Computed values

cristobalite-type BAsO₄; HSE06; theoretical E_gap: 6.83 eV
Li3Pb (space group Fm-3m), at 3 GPa; HSEsol; theoretical E_gap: 0.00 eV
Cu₂SiSe₃ (space group Cc); an optimally tuned hybrid with spin-orbit coupling; theoretical E_gap: 1.46 eV
K₂NpGeTe₄ (space group P2/m); HSE06; theoretical E_gap: 0.95 eV